| Crystal | Symmetry | Case | Functional | Remark | Result |
|---|---|---|---|---|---|
| SrPt2Sb2 | No. 12 | - | r2SCAN | - | mean Bader basin volume (Sr) 19.7 Å³; mean Bader basin volume (Pt) 25.1 Å³; mean Bader basin volume (Sb) 25.2 Å³ |
| Cu3Au12Zn | No. 123 | - | r2SCAN | - | reflectance (450 nm) 44 %; reflectance (550 nm) 59 %; reflectance (633 nm) 81 %; reflectance (650 nm) 84 % |
| silver(II) oxide | No. 14 | mobile holes (h⁺) | HSE06 + SOC | - | Seebeck coefficient at 300 K (doping 1e+18 per cm³) 690 μV/K; Seebeck coefficient at 300 K (doping 1e+19 per cm³) 492 μV/K; Seebeck coefficient at 300 K (doping 1e+20 per cm³) 296 μV/K; Seebeck coefficient at 300 K (doping 1e+21 per cm³) 114 μV/K |
| Rb3K2TeO6 | No. 12 | - | r2SCAN | - | formation energy -1.45 eV/atom |
| Pb3Au2Zn2P4 | P-3m1 | - | TM | - | calculated band gap 0.00 eV |
| CoFeTi4S8 | No. 2 | - | r2SCAN | - | magnetisation 0.17 T; spin polarisation at Fermi level -58 % |
| C9H20Br4ClN | No. 82 | - | r²SCAN+rVV10 shifted to the HSE06 gap | - | onset of direct absorption at 1 per μm 4.37 eV; calculated onset above band gap 0.38 eV; onset of direct absorption at 10 per μm 4.39 eV; direct absorption at 589 nm 0.00 per μm; efficiency of an ideal solar cell 0.5 μm thick by direct absorption 0.0 % |
| La2PdCu | No. 225 | - | r²SCAN+SOC | - | volume 24.5 Å³/atom |
| AgSe | C2/c | - | r2SCAN | - | mean Bader charge (Ag) 0.40 e; mean Bader charge (Se) -0.40 e |
| Cr(110)/anti-anatase-type Mo2N(001) interface | - | - | r²SCAN+rVV10 | this method failed its lab check | work of separation 3.73 J/m²; work of adhesion (at most twice the metal's surface energy) 3.73 J/m²; contact angle 79 degrees |
| Tl2SeCl4Br2 | No. 139 | -1.5% isotropic strain within the (001) plane | PBEsol | - | electron effective mass 0.43 m_e |
| Pt3Cd | No. 123 | - | LDA | - | volume 15.4 Å³/atom |